Computed values

With r2SCAN with HSE06 band edges, we obtain for a La4Rh3/In2AsP(110) Schottky junction (remark: this method failed its lab check) an n-SBH of 0.06 eV and a p-SBH of 0.70 eV.

With r2SCAN+rVV10 with HSE06 band edges, we obtain for MgH2(100) (P42/mnm) covered by In(110) (I4/mmm) (remark: this method failed a lab check: a barrier's change between two metals on one substrate) an n-SBH of 1.48 eV and a p-SBH of 3.40 eV.

With r2SCAN+rVV10 with HSE06 band edges, we obtain for Al2O3(0001) (R-3c) covered by NbGe2(0001) (P6222) (remark: this method failed a lab check: a barrier's change between two metals on one substrate) an n-SBH of 4.84 eV and a p-SBH of 3.36 eV.

With r2SCAN+rVV10 with HSE06 band edges, we obtain for Ga7Te10(01-12) (R32) covered by Ta(110) (Im-3m) (remark: this method failed a lab check: a barrier's change between two metals on one substrate) an n-SBH of 0.94 eV and a p-SBH of 0.55 eV.

With r2SCAN+rVV10 with HSE06 band edges, we obtain for CuCrO2(1-102) (R-3m) covered by LaCd(100) (Pm-3m) (remark: this method failed a lab check: a barrier's change between two metals on one substrate) an n-SBH of 1.18 eV and a p-SBH of 2.08 eV.

Calculations on MoTe2(0001) (P63/mmc) covered by Fe(111) (Im-3m) with r2SCAN+rVV10 with HSE06 band edges (remark: this method failed a lab check: a barrier's change between two metals on one substrate) yield an n-SBH of 0.35 eV and a p-SBH of 0.86 eV.

With r2SCAN with hybrid band edges, we obtain for a SiGe3 channel with an a-MgO dielectric (remark: a learned potential made the glass; this method failed its lab check) a ΔE_c (insulator relative to the semiconductor) of 1.862 eV and a ΔE_v (semiconductor relative to the insulator) of 2.981 eV.

Calculations on W(110) on SrF2(111) (fluorite structure) with r2SCAN+rVV10 with HSE06 band edges yield an n-SBH of 3.06 eV.

Calculations on R-3m Bi(01-12) on Fddd RuGa2(010), fit 2 with r2SCAN+rVV10 with HSE06 band edges (remark: this method failed a lab check: a barrier's change between two metals on one substrate) yield an n-SBH of 0.684 eV and a p-SBH of -0.0943 eV.

With r2SCAN+rVV10 with HSE06 band edges, we obtain for NiO(100) (Fm-3m) covered by FeNi3(110) (Pm-3m) (remark: this method failed a lab check: a barrier's change between two metals on one substrate) an n-SBH of 2.35 eV and a p-SBH of 2.27 eV.

With r2SCAN with HSE06 band edges, we obtain for a HfGa3/diamond(110) Schottky junction (remark: this method failed its lab check) an n-SBH of 4.21 eV and a p-SBH of 1.09 eV.

Calculations on K2PtCl6(110) (Fm-3m) covered by NiAl(110) (Pm-3m) with r2SCAN+rVV10 with HSE06 band edges (remark: this method failed a lab check: a barrier's change between two metals on one substrate) yield an n-SBH of 0.680 eV and a p-SBH of 2.24 eV.

Calculations on CuPd(110) bonded to Sr-terminated SrHfO3(101) with r2SCAN+rVV10 with HSE06 band edges yield an n-SBH of 3.22 eV.

Calculations on Cs2GeF6(110) (Fm-3m) covered by Tm(10-11) (P63/mmc), coincidence cell 2 with r2SCAN+rVV10 with HSE06 band edges (remark: this method failed a lab check: a barrier's change between two metals on one substrate; 4f levels left out) yield an n-SBH of 0.547 eV and a p-SBH of 8.25 eV.

Calculations on BaTe(100) (Fm-3m) covered by TiC(100) (Fm-3m) with r2SCAN+rVV10 with HSE06 band edges (remark: this method failed a lab check: a barrier's change between two metals on one substrate) yield an n-SBH of 1.39 eV and a p-SBH of 0.65 eV.

With r2SCAN+rVV10 with HSE06 band edges, we obtain for single-layer ZrS2 on a Ca2N electrode (remark: this method failed a lab check: a barrier's change between two contacts, against spectra) an n-SBH of 0.276 eV and a p-SBH of 1.71 eV.

Calculations on PbTiO3(210) (P4mm) covered by PtSn2(111) (Fm-3m) with r2SCAN+rVV10 with HSE06 band edges (remark: this method failed a lab check: a barrier's change between two metals on one substrate) yield an n-SBH of 0.58 eV and a p-SBH of 2.27 eV.

With r2SCAN with HSE06 band edges, we obtain for NbIr on α-Ga2O3(11-20) (remark: this method failed its lab check) an n-SBH of 0.92 eV and a p-SBH of 3.70 eV.

Calculations on Hf(0001) bonded to InTaO4(010) with r2SCAN+rVV10 with HSE06 band edges yield an n-SBH of 1.18 eV.

With r2SCAN+rVV10 with HSE06 band edges, we obtain for CaI2(0001) (P-3m1) covered by LaZn5(0001) (P6/mmm) (remark: this method failed a lab check: a barrier's change between two metals on one substrate) an n-SBH of 0.811 eV and a p-SBH of 3.47 eV.

Calculations on Fm-3m ZrN(100) on R-3m RbHoS2(10-11) with r2SCAN+rVV10 with HSE06 band edges (remark: this method failed a lab check: a barrier's change between two metals on one substrate; 4f levels left out) yield an n-SBH of 0.13 eV and a p-SBH of 3.02 eV.

Calculations on ZnS(110) (F-43m) covered by Ru(10-11) (P63/mmc) with r2SCAN+rVV10 with HSE06 band edges (remark: this method failed a lab check: a barrier's change between two metals on one substrate) yield an n-SBH of 0.87 eV and a p-SBH of 2.54 eV.

Calculations on single-layer WSSe (S side down) on a V(110) electrode with r2SCAN+rVV10 with HSE06 band edges (remark: this method failed a lab check: a barrier's change between two contacts, against spectra) yield an n-SBH of 0.743 eV and a p-SBH of 1.187 eV.

With r2SCAN+rVV10 with HSE06 band edges, we obtain for P63/mmc Ta2GaC(0001) on P63mc AlN(11-20), fit 3 (remark: this method failed a lab check: a barrier's change between two metals on one substrate) an n-SBH of 2.14 eV and a p-SBH of 3.51 eV.